DFT results

| Formula | Symmetry | Method | Direct-transition absorption coefficient α(589 nm) [per μm] | Ideal solar conversion efficiency of a 0.5 micron thick PV cell without phonon-assisted absorption [%] |
|---|---|---|---|---|
| SrCaAuSb | F-43m, cubic | r2SCAN+rVV10 shifted to the HSE06 gap | 61 | 24.0 |
| Tm3Au3Sb4 | I-43d | r2SCAN shifted to the HSE06 gap | 73 | 23.2 |